formula	space group	method	volume of the unit cell [Å³]	number of formula units Z
LuAu₄In	No. 65	r²SCAN	230.9	2